First-principles data

CsVP2S7 [C2]; r2SCAN meta-GGA; vibrational entropy S$_{vib}$ at T = 50 K: 53 J/(mol K); vibrational entropy S$_{vib}$ at T = 100 K: 124 J/(mol K); vibrational entropy S$_{vib}$ at T = 200 K: 243 J/(mol K); vibrational entropy S$_{vib}$ at T = 298 K: 331 J/(mol K); vibrational entropy S$_{vib}$ at T = 600 K: 507 J/(mol K); vibrational entropy S$_{vib}$ at T = 1000 K: 644 J/(mol K)
Cu$_2$InZr$_2$ [P4$_2$/mnm, #136]; r2SCAN meta-GGA; vibrational entropy S$_{vib}$ at T = 50 K: 15.5 J/(mol K); vibrational entropy S$_{vib}$ at T = 100 K: 58.5 J/(mol K); vibrational entropy S$_{vib}$ at T = 200 K: 129.0 J/(mol K); vibrational entropy S$_{vib}$ at T = 298 K: 175.0 J/(mol K); vibrational entropy S$_{vib}$ at T = 600 K: 260.0 J/(mol K); vibrational entropy S$_{vib}$ at T = 1000 K: 323.5 J/(mol K)
CuNb$_2$O$_6$ [P$\bar{1}$, #2]; r2SCAN meta-GGA; vibrational entropy S$_{vib}$ at T = 50 K: 9.9 J/(mol K); vibrational entropy S$_{vib}$ at T = 100 K: 40.5 J/(mol K); vibrational entropy S$_{vib}$ at T = 200 K: 109.8 J/(mol K); vibrational entropy S$_{vib}$ at T = 298 K: 170.1 J/(mol K); vibrational entropy S$_{vib}$ at T = 600 K: 302.4 J/(mol K); vibrational entropy S$_{vib}$ at T = 1000 K: 411.3 J/(mol K)
Sr3CaS4 [Cmmm]; r2SCAN+rVV10; vibrational entropy S$_{vib}$ at T = 50 K: 20.0 J/(mol K); vibrational entropy S$_{vib}$ at T = 100 K: 79.2 J/(mol K); vibrational entropy S$_{vib}$ at T = 200 K: 184.8 J/(mol K); vibrational entropy S$_{vib}$ at T = 298 K: 256.8 J/(mol K); vibrational entropy S$_{vib}$ at T = 600 K: 392.0 J/(mol K); vibrational entropy S$_{vib}$ at T = 1000 K: 492.8 J/(mol K)